{"compound": "cubic LiZnPtSn", "space_group": "F-43m, No. 216", "method": "PET-OMAD-S (machine-learned potential)", "volume of the conventional unit cell [Å³]": 248.6, "number of formula units Z": 4}
{"compound": "tetragonal TaRh", "space_group": "P4/nmm, No. 129", "method": "MS-PBEl", "unit cell volume (Z = 2) [Å³]": 63.57, "volume per atom [Å³]": 15.89}